Simulation summary

r2SCAN+rVV10 run on RhOSe [C2/c, #15] finished: cell volume V (Z = 48) = 2107 Å³, volume per atom = 14.63 Å³
HSE06 hybrid DFT run on Ga2ZnAsP2H3Se [P2_1, #4] finished: unit cell volume (Z = 2) = 371.4 Å³
r2SCAN+U+rVV10 run on CoF2 [P-31m, #162] finished: unit cell volume = 101.5 Å³, number of formula units Z = 3
r2SCAN+rVV10 run on rock-salt ScSb finished: volume of the conventional unit cell = 201.2 Å³, number of formula units Z = 4